Calculated properties

Y15RuAu16 (Fm-3m) was studied in r2SCAN, where its lowest optical phonon frequency at Γ equals 6 cm⁻¹ and its highest zone-centre vibrational wavenumber excluding the longitudinal-optical (LO) shift equals 185 cm⁻¹.
Within r2SCAN, NbZrC2 (R-3m, No. 166) is found to have a lowest optical phonon frequency at Γ of 162 cm⁻¹ and a highest zone-centre vibrational wavenumber excluding the longitudinal-optical (LO) shift of 682 cm⁻¹.